formula	symmetry	theory	result
monoclinic Bi$_2$FePdO$_6$	P2$_1$/c, #14	r2SCAN+U+rVV10	cell volume 245.8 Å³; number of atoms in the cell 20
monoclinic CuMn$_2$S$_3$	Cc, #9	DFT-r2SCAN	unit cell volume 471.1 Å³; number of atoms in the cell 24
CrBe2	P63/mmc	DFT-r2SCAN	volume of the unit cell (12 atoms) 113.8 Å³
orthorhombic Ca$_2$MgS$_3$	Immm, #71	PET-OMat-S+D3(BJ) (machine-learned potential)	volume of the unit cell (12 atoms) 248.0 Å³
trigonal Ni$_3$Be$_5$Si	P3m1, #156	DFT-PBE	volume of the conventional unit cell (Z = 1) 83.07 Å³
orthorhombic Y$_3$Mn$_4$Ge$_4$	Immm, #71	DFT-r2SCAN	unit cell volume (22 atoms) 422.5 Å³; volume per atom 19.20 Å³
tetragonal MgNi$_2$Ge$_2$	I4/mmm, #139	DFT-r2SCAN	unit cell volume 151.0 Å³; number of formula units Z 2
YHfNi	P4/nmm	PET-OMat-S (machine-learned potential)	volume of the unit cell 129.9 Å³; number of atoms in the cell 6
tetragonal Sr$_3$Ge$_2$O$_7$	I4/mmm, #139	DFT-PBEsol	unit-cell volume 290.3 Å³; number of atoms in the cell 24
tetragonal Ta$_5$Mo	P4/mmm, #123	DFT-r2SCAN	cell volume V (Z = 1) 105.4 Å³; volume per atom 17.57 Å³
monoclinic NiAuBi$_3$	P2$_1$/m, #11	DFT-r2SCAN	unit cell volume (Z = 2) 250.0 Å³
monoclinic Ba$_2$MgO$_3$	C2/c, #15	DFT-r2SCAN	unit cell volume 849.1 Å³; number of formula units Z 8